[r2SCAN+rVV10] monoclinic HfMn₂Se₆ (space group C2/m): Bader volume averaged over Mn sites = 10.3 Å^3, Bader volume averaged over Hf sites = 12.9 Å^3, Bader volume averaged over Se sites = 28.3 Å^3